formula, space group, functional, remark, total magnetic moment per formula unit [μB]
FHMgO, Pnma, DFT-r2SCAN, -, 0.00
NaSrBr3, R3c, DFT-r2SCAN, -, 0.00
CFe4PbTi2, R-3m, DFT-PBEsol, another spin order may be lower, 3.08
BaMnO3, P63mc, optB86b-vdW, in its own antiferromagnetic order, 0.00
ScMg2Cu, P4/nmm, DFT-r2SCAN, -, 0.00
BeO6P2, C2/m, r2SCAN+rVV10, -, 0.00
BaCd2O3, Imm2, r2SCANh, -, 0.00
Cs3ScTe6U2, C2/m, r2SCAN+rVV10, -, 6.0